Calculated properties

Crystal & Space group & Theory & Distance from Ni to its farthest first-shell neighbor [Å] \\
\hline
BaNiO2 & Cmcm & DFT-HSE06 & 1.878 \\